Calculated properties

## monoclinic Y<sub>4</sub>GaTeSe<sub>2</sub> (space group P2/m, no. 10)
r2SCAN+rVV10 results
resistivity times mean free path along worst axis: 28.5 ×10⁻¹⁶ Ω m²

## tetragonal CeIrGe<sub>3</sub> (space group I4mm, no. 107)
r²SCAN results
resistivity times mean free path along worst axis: 35.1 ×10⁻¹⁶ Ω m²